Calculated properties

compound & symmetry & functional & mean interband ε2 from 800 to 2500 nm \\
\hline
PtNiMnTa & Pmmm, #47 & DFT (r2SCAN) & 31 \\
CoIr3 & P-6m2 & DFT (r2SCAN) & 77 \\
SnRhTe$_4$ & C2/m, #12 & r²SCAN+rVV10 & 15 \\
Hf3Co2Rh & P4/mmm & DFT (r2SCAN) & 26 \\
La2AlSn2 & C2/m & DFT (r2SCAN) & 27 \\
CuNi$_4$Y$_2$Sb$_3$ & P-4m2, #115 & DFT (r2SCAN) & 32 \\
Sn$_6$Co$_4$Mg & I-42m, #121 & DFT (r2SCAN) & 15 \\
Co$_2$Y$_3$Ge$_7$ & Cmmm, #65 & DFT (r2SCAN) & 29 \\
In$_3$Ag$_2$Hf$_3$ & Immm, #71 & DFT (r2SCAN) & 31 \\
La2Rh2Si & C2/c & DFT (r2SCAN) & 36 \\
Pd$_4$ScSr$_2$Sb$_3$ & P-4m2, #115 & DFT (r2SCAN) & 23 \\
PtSbP & P2$_1$/c, #14 & DFT (r2SCAN) & 5.6 \\